Q: What does r2SCAN+rVV10 give for RbGdHgS3 (space group No. 63)?
A: The average QTAIM atomic volume of Rb is 27.8 Å3, the average QTAIM atomic volume of Gd is 16.6 Å3, the average QTAIM atomic volume of Hg is 22.6 Å3 and the average QTAIM atomic volume of S is 31.5 Å3.

Q: What does DFT (PBEsol) give for FePtNi14 (space group No. 38)?
A: The longest Fe–neighbour distance in the first coordination sphere is 2.504 Å.

Q: What does r2SCAN+SOC give for CrMn2Pt (space group No. 139)?
A: The local orbital moment on Cr for spin quantisation along the c axis is 0.007 μ_B and the m_L(Cr) with spins along the a direction is -0.005 μ_B.

Task: estimate the DFT (r2SCAN) result for LaMoO3 (space group No. 62).
Answer: compression modulus 182 GPa